Calculated properties

r2SCAN gives MgPtZn2 [Pnma] a N(EF) with SOC of 0.35 per eV per atom and a spin-orbit-corrected cohesive energy E_coh of 2.96 eV/atom.
r2SCAN predicts that Lu3IrO7 [No. 11] has a convex hull distance ΔE_hull of 33 meV per atom, an E_coh per atom of 6.52 eV/atom, a D_calc of 10.25 g/cm³, a formation energy with SOC of -2.895 eV/atom and a spin-orbit-corrected cohesive energy E_coh of 6.42 eV/atom.